BEEF-vdW run on C1 Mo2 Sn2 (P6_3/mmc) finished: unit-cell volume (Z = 2) = 174.6 Å³
PET-OMAD-S (machine-learned potential) run on RhCuAl4 (I422) finished: unit cell volume (Z = 2) = 178.2 Å³
r²SCAN+rVV10 run on Ti3P-type Nb3Si (P42/n) finished: cell volume V (32 atoms) = 540.8 Å³, volume per atom = 16.90 Å³
hybrid DFT (HSE06) run on La1 Mg1 Rh1 Si2 (I-4m2) finished: volume of the unit cell = 186.6 Å³, number of atoms in the cell = 10